Calculated properties

At the r2SCAN+rVV10 level, Cd$_2$Ba$_2$Sb$_3$ (C2/m) shows a C$_{11}$ of 70.5 GPa, a C$_{12}$ of 19.5 GPa, a C$_{13}$ of 21.4 GPa, a C$_{22}$ of 76.5 GPa, a C$_{23}$ of 32.0 GPa and a C$_{33}$ of 63.3 GPa.
According to r2SCAN, CrGd$_2$SiO$_8$ (I$\bar{4}$) has an atomic volume of 11.7 Å³ per atom.
According to r2SCAN, L21 InCu$_2$Ce (remark: without LO-TO splitting) has a highest Γ-point phonon frequency of 157 1/cm.
According to r2SCAN, MoLu$_2$O$_6$ (C2/c) has a bulk modulus K of 138 GPa.